- trigonal Sr2(CN2)F2 in P-3m1: DFT (r2SCAN) strongest IR peak position 2119 1/cm, intensity of the strongest IR band 1882 km/mol, total IR intensity 3348 km/mol, maximum polar LO phonon wavenumber 2184 1/cm
- hexagonal Ba4OI6 in P63mc: r²SCAN+rVV10 and r²SCAN strongest IR peak position 290 1/cm, intensity of the strongest IR band 1040 km/mol, total IR intensity 2265 km/mol, maximum polar LO phonon wavenumber 318 1/cm
- Hg2Sb2O7 pyrochlore: DFT (r2SCAN) strongest IR peak position 687 1/cm, intensity of the strongest IR band 2947 km/mol, total IR intensity 8215 km/mol, maximum polar LO phonon wavenumber 755 1/cm
- rhombohedral MgNiF6 in R-3: r²SCAN+U strongest IR peak position 643 1/cm, intensity of the strongest IR band 784 km/mol, total IR intensity 2157 km/mol, maximum polar LO phonon wavenumber 715 1/cm
- NiSnO3 in R3c: r²SCAN+U and HSE06 strongest IR peak position 414 1/cm, intensity of the strongest IR band 751 km/mol, total IR intensity 3132 km/mol, maximum polar LO phonon wavenumber 700 1/cm
- monoclinic Ca2ScMoO6 in P21/c: r²SCAN+U and HSE06 strongest IR peak position 235 1/cm, intensity of the strongest IR band 1400 km/mol, total IR intensity 13663 km/mol, maximum polar LO phonon wavenumber 777 1/cm
- triclinic AgBiP2S6 in P-1: r²SCAN+rVV10 and r²SCAN strongest IR peak position 545 1/cm, intensity of the strongest IR band 861 km/mol, total IR intensity 4012 km/mol, maximum polar LO phonon wavenumber 604 1/cm
- monoclinic FeOSe in P21/c: r²SCAN+U and HSE06 strongest IR peak position 513 1/cm, intensity of the strongest IR band 335 km/mol, total IR intensity 1306 km/mol, maximum polar LO phonon wavenumber 564 1/cm
- CaCu3Ti4O12 in Im-3: r²SCAN and HSE06 strongest IR peak position 104 1/cm, intensity of the strongest IR band 13724 km/mol, total IR intensity 36786 km/mol, maximum polar LO phonon wavenumber 784 1/cm
- proustite (Ag3AsS3): DFT (r2SCAN) strongest IR peak position 322 1/cm, intensity of the strongest IR band 444 km/mol, total IR intensity 1081 km/mol, maximum polar LO phonon wavenumber 361 1/cm
- double perovskite Sr2NdBiO6: DFT (r2SCAN) strongest IR peak position 264 1/cm, intensity of the strongest IR band 1015 km/mol, total IR intensity 7940 km/mol, maximum polar LO phonon wavenumber 626 1/cm
- hexagonal CoCN2 in P63/mmc: r²SCAN and HSE06 strongest IR peak position 2043 1/cm, intensity of the strongest IR band 5423 km/mol, total IR intensity 6453 km/mol, maximum polar LO phonon wavenumber 2246 1/cm
- tetragonal CuMnSbO6 in P42nm: r²SCAN+U and HSE06 strongest IR peak position 514 1/cm, intensity of the strongest IR band 2581 km/mol, total IR intensity 9041 km/mol, maximum polar LO phonon wavenumber 767 1/cm
- monoclinic LaCuSeS in P21/c: DFT (r2SCAN) strongest IR peak position 220 1/cm, intensity of the strongest IR band 309 km/mol, total IR intensity 1381 km/mol, maximum polar LO phonon wavenumber 302 1/cm
- Bi2ZnF12 in P-1: r²SCAN+rVV10 and r²SCAN strongest IR peak position 517 1/cm, intensity of the strongest IR band 400 km/mol, total IR intensity 2591 km/mol, maximum polar LO phonon wavenumber 616 1/cm
- ThNCl in P4/nmm: DFT (r2SCAN) strongest IR peak position 369 1/cm, intensity of the strongest IR band 2727 km/mol, total IR intensity 3547 km/mol, maximum polar LO phonon wavenumber 633 1/cm